Simulation summary

Compound; Space group; Theory; Formation energy [eV/atom]
KAg2SbS4; I-42m; HSE06, corrected for spin-orbit coupling; -0.5